MoFeSi2 (P2_1) was studied in MACE-MPA-0 (machine-learned potential), where its volume of the conventional unit cell (8 atoms) equals 104.0 Å³.